La2ScAlSe6 (space group Fm-3m) by GGA-PBEsol → V/N 24.2 Å3/atom
HfNI/ZrS<sub>3</sub> van der Waals heterostructure by HSE06 with r2SCAN's spin-orbit shift → calculated energy gap of ZrS<sub>3</sub> 2.013 eV, calculated energy gap of HfNI 1.367 eV
cubic Laves phase LaAl<sub>2</sub> (space group Fd-3m), In replacing Al (InAl), sublattice concentration 1/16 by r2SCAN+D3(BJ) → substitution energy -0.03 eV
BaSi<sub>6</sub>ON<sub>8</sub> (space group Imm2) by r²SCAN (remark: signs depend on the cell's orientation) → r23 (ionic) 0.65 pm/V, r42 (ionic) 0.59 pm/V, r33 (ionic) 0.96 pm/V, r51 (ionic) -0.39 pm/V, r13 (ionic) -0.09 pm/V
YAgTe<sub>2</sub> (yttrium silver telluride) (space group P3m1) by r2SCAN+rVV10 → calculated smallest direct gap 1.96 eV
NaGaCl<sub>4</sub> (sodium gallium chloride) (space group P2<sub>1</sub>2<sub>1</sub>2<sub>1</sub>) by r2SCAN+rVV10 → ratio of bulk to shear moduli (K/G) 2.04, speed of longitudinal sound waves 3.25 km/s, shear wave velocity 1.77 km/s, average sound velocity 1.97 km/s, θ<sub>Debye</sub> 201 K, amorphous limit of the lattice thermal conductivity 0.44 W m-1 K-1
intermetallic Ba<sub>5</sub>Mg<sub>2</sub>(0 2 1) slab (space group Ibam), Ba termination above Ba and BaMg<sub>2</sub> by r²SCAN → work function 2.42 eV
La2YScSb4 (space group P2/m) by HSE06 → calculated E<sub>gap</sub> with SO coupling 0.00 eV